Calculated properties

| Compound | Symmetry | Theory | Result |
|---|---|---|---|
| ZnAg$_{3}$Ba$_{2}$Sb$_{4}$ | No. 115 | r2SCAN+rVV10 | energy above the convex hull 19 meV atom⁻¹; cohesive energy 3.27 eV per atom; density of states at the Fermi level 0.16 per eV per atom; unrenormalized Sommerfeld coefficient γ$_{0}$ 3.8 mJ/(mol K²); density 7.16 g/cm3; SOC-corrected formation energy -0.585 eV per atom |
| Co$_{9}$YLa$_{2}$ | No. 166 | r²SCAN | energy above the convex hull 86 meV atom⁻¹; cohesive energy 4.53 eV per atom; density of states at the Fermi level 0.82 per eV per atom; unrenormalized Sommerfeld coefficient γ$_{0}$ 23.3 mJ/(mol K²); density 8.04 g/cm3 |